DFT results

Calculations on BaMgZnSe$_3$ (space group Cmcm) with PBEsol yield a unit cell volume (24 atoms) of 583.9 Å³.
Calculations on PbNi$_3$O$_6$ (space group Cmcm) with r2SCAN+rVV10 yield a unit cell volume of 482.4 Å³, a number of formula units Z of 4 and a volume per atom of 12.06 Å³.
Calculations on Sc$_3$Hf (space group Pmmn) with OFR2 yield a unit cell volume of 186.8 Å³ and a number of formula units Z of 2.
With r2SCANh, we obtain for Sr$_2$SiS$_4$ (space group Pnma) a unit cell volume (28 atoms) of 785.7 Å³.